DFT results

- H12K2N6Zr (space group R-3c, rhombohedral): r2SCAN (remark: without LO-TO splitting) ω_max(Γ) 3519 1/cm
- Nb2O5 (diniobium pentoxide) (space group C2, monoclinic), (001) surface, O-terminated, with Nb beneath, from the bulk band edges: r2SCAN surface ionization energy 8.96 eV [expt.: Nb2O5 (phase not stated): surface ionisation energy = 7.79 eV]
- CaCl8Li2Pu (space group P-1, triclinic): r2SCAN+U avg. Bader vol. (Li) 3.7 Å^3, avg. Bader vol. (Ca) 13.5 Å^3, avg. Bader vol. (Pu) 18.1 Å^3, avg. Bader vol. (Cl) 35.7 Å^3
- C6H16Br4N2Pb (space group P2_1/c, monoclinic): r2SCAN+rVV10 modulus of elasticity in shear 3.7 GPa, Young's modulus 10.3 GPa, Poisson's ratio 0.38, calculated density 2.83 g/cm^3, bulk modulus −V(∂P/∂V) 14.1 GPa, elastic anisotropy (universal index) 3.3
- Br2Cl2Rb6Se (space group C2/m, monoclinic): r2SCAN+rVV10 shifted to the HSE06 gap calculated absorption onset relative to the band gap 0.07 eV, threshold energy for direct absorption of 10 per micrometer 3.17 eV, optical absorption coefficient for vertical transitions at a wavelength of 589 nm 0.00 per μm, photovoltaic efficiency limit of a 0.5 μm film from direct optical transitions 10.4 %
- PuBi (space group Fm-3m): PBEsol electronic mean free path λ at T = 300 K weighted by contribution to the current 3.6 nm, magnitude of the current spin polarization 0.0 %
- CoGaRuZn (space group I-4m2, tetragonal), 99Ru Mössbauer resonance: r2SCAN isomeric shift of ruthenium referred to Ru metal -0.50 mm/s, quadrupolar coupling constant at the Ru nucleus 0.10 mm/s, EFG Vzz (Ru) 1.28 ×10²¹ V/m², quadrupole asymmetry parameter for ruthenium 0.00
- V3Co3Ga2 (space group Pn-3m): r2SCAN magnetization 0.32 T, DOS spin polarization at EF 23 %
- K2CeSi6O15 (space group C2/c): r2SCAN stiffness coefficient c11 74.6 GPa, stiffness coefficient c12 25.3 GPa, stiffness coefficient c13 20.9 GPa, stiffness coefficient c22 75.2 GPa, stiffness coefficient c23 36.8 GPa, stiffness coefficient c33 104 GPa
- amorphous (HfO2)0.655(Y2O3)0.145(Al2O3)0.067(TiO2)0.133: r2SCAN+rVV10 (remark: a learned potential made the glass; this method failed its lab check; its conductivities tend to be low) Allen–Feldman (AF) thermal conductivity at T = 300 K 0.851 W m-1 K-1, Dth at 300 K 0.341 mm²/s
- InBi (indium monobismuthide) (space group P4/nmm, tetragonal), dilute Si dopant: r2SCAN+rVV10 (remark: it replaces In) dissolution energy at saturation 1.00 eV, volume change ΔV -2.4 Å³ per solute atom
- DyMoO4Cl (space group C2/m), interstitial O, in the growth that favours it most: r2SCAN with HSE06 band edges E_form at the VBM (q = +2) 1.67 eV, E_form at the VBM (q = +1) 2.21 eV, E_form at the VBM (q = 0) 3.12 eV, E_form at the VBM (q = -1) 5.50 eV, E_form at the VBM (q = -2) 6.94 eV
- β-AlGaO3/β-Al1.5In0.25Ga0.25O3 heterojunction, pseudomorphic on β-Ga2O3(010): a dielectric-dependent hybrid + spin-orbit coupling (remark: this method failed a lab check: barrier for holes) barrier height for holes going from β-AlGaO3 to β-Al1.5In0.25Ga0.25O3 0.197 eV
- Bi4Sb2Se3 (space group P-3m1, trigonal): MACE-MPA-0+D3(BJ) (machine-learned potential) bulk modulus 41 GPa
- RbS3SnTl (space group Cmcm, orthorhombic): r2SCAN+rVV10 calculated E_gap 1.58 eV
- vertical PtSe2/SnSe heterostructure of monolayers: r2SCAN+rVV10 interlayer binding energy 21.3 meV Å⁻², interfacial distance 3.22 angstrom, interfacial dipole shift 0.282 eV
- ordered Si0.5Ge0.5 (space group P-6m2, hexagonal): PBEsol calculated E_gap 0.26 eV [expt.: Si0.5Ge0.5 (alloy, amorphous): optical gap = 1.43 eV (film, hydrogenated a-Si,Ge:H, about 50 at.% Ge, magnetron sputtered, Tauc plot)]
- BiCl6KSr (space group P-31c, trigonal): HSE06 calculated min. direct gap 5.30 eV, calculated band gap with SOC 4.09 eV, calculated direct gap Eg,dir with spin-orbit coupling included 4.09 eV
- Cd3Ti on amorphous Al2O3: r2SCAN (remark: a learned potential made the glass; this method failed a lab check: effective work function on HfO₂) effective metal work function 3.74 eV
- WO3(001) [P4/nmm]/SrTe(100) [Fm-3m]: r2SCAN+rVV10 work of separation per unit area 0.40 J/m2, smallest cross-interface atomic separation 2.52 angstrom, interface dipole (ID) 1.61 eV
- CaMn3N3 (space group P2_1/m, monoclinic): r2SCAN stiffness coefficient c11 202 GPa, stiffness coefficient c12 46.5 GPa, stiffness coefficient c13 64.3 GPa, stiffness coefficient c22 205 GPa, stiffness coefficient c23 51.6 GPa, stiffness coefficient c33 190 GPa
- Ba2Ge4Mn5 (space group C2/m, monoclinic): r2SCAN density of states at the Fermi level 0.36 per eV per atom
- Rh5Zn2GeB2 (space group P4/mbm): r2SCAN real permittivity ε′ at 633 nm 4.0, Im(ε) at 633 nm 20
- C18H22N4O4 (space group P-1, triclinic): r2SCAN+rVV10 avg. Bader vol. (C) 8.8 Å^3, avg. Bader vol. (H) 5.8 Å^3, avg. Bader vol. (O) 17.8 Å^3, avg. Bader vol. (N) 13.9 Å^3
- rock-salt strontium monosulfide (space group Fm-3m, cubic): r2SCAN+rVV10 and r2SCAN position of the strongest infrared absorption band 191 1/cm, maximum IR mode intensity 692 km/mol, total IR intensity 692 km/mol, highest polar longitudinal optical phonon frequency 293 1/cm [expt.: zone-centre LO phonon = 282 cm⁻¹]
- amorphous In2O3–ZnO–SnO2 (32.5 mol% In2O3, 34.4 mol% ZnO, 33.1 mol% SnO2): r2SCAN+rVV10 (remark: a learned potential made the glass; this method failed its lab check; its conductivities tend to be low) Allen–Feldman (AF) thermal conductivity at T = 300 K 0.775 W m-1 K-1, Dth at 300 K 0.307 mm²/s
- BC4KO8 (space group Cmcm, orthorhombic): r2SCAN number of electrons in occupied 3p states per K atom 6.0, occupied K 3p band center relative to the valence band maximum -10.56 eV, number of electrons in occupied 2p states per B atom 1.1, occupied B 2p band center relative to the valence band maximum -7.33 eV, number of electrons in occupied 2p states per C atom 1.9, occupied C 2p band center relative to the valence band maximum -6.47 eV
- Cl6CsHfTl (space group P-31c, trigonal): r2SCAN+rVV10 convex hull distance ΔE_hull 90 meV/atom, crystal binding energy relative to isolated atoms 4.00 eV atom⁻¹, calculated density 3.84 g/cm^3, SOC-corrected formation energy -2.013 eV atom⁻¹
- CsLiLa2Te4 (space group Cmcm): r2SCAN+rVV10 avg. Bader vol. (Cs) 39.1 Å^3, avg. Bader vol. (Li) 3.9 Å^3, avg. Bader vol. (La) 24.1 Å^3, avg. Bader vol. (Te) 52.0 Å^3
- C4H8N10O4 (space group P2_1/c, monoclinic): HSE06 calculated min. direct gap 5.14 eV, calculated band gap with SOC 5.14 eV
- Al2EuO8Si2 (space group P-3, trigonal): r2SCAN average volume per atom 13.7 Å3/atom
- Cu2S2SiTe2Zn (space group Fmm2, orthorhombic), calculated at 300 K: r2SCAN frequency at 50% cumulative lattice thermal conductivity 36 1/cm, frequency at 90% cumulative lattice thermal conductivity 57 1/cm